First-principles data

## Na2RbBN2 [I4/mmm]
r²SCAN results
magnetic moment: 0.00 μB/atom

## Zr3Mn2Pt [P4/mmm]
r²SCAN results
magnetic moment: 0.00 μB/atom